Simulation summary

At the DFT (LDA) level, MnFe5In4 [P4/mmm] shows a volume of the conventional unit cell (10 atoms) of 138.0 Å³.
According to hybrid DFT (HSE06), CdGa2Te2Se2 [C2] has a volume of the conventional unit cell (Z = 2) of 414.5 Å³ and a volume per atom of 29.61 Å³.